Simulation summary

Compound; Space group; Case; Theory; Result
Sr2CuAu4Zn3; P-4m2; -; r2SCAN; "nearest-neighbour Au–Zn distance 2.54 Å; nearest-neighbour Cu–Au distance 2.60 Å; nearest-neighbour Sr–Cu distance 3.38 Å"
Ca4AsPO; I4mm; Nd on Ca's site, site 2a at 0 0 0.35, in the growth that favours it most; r2SCAN with HSE06 band edges; E_form (EF at midgap) -0.12 eV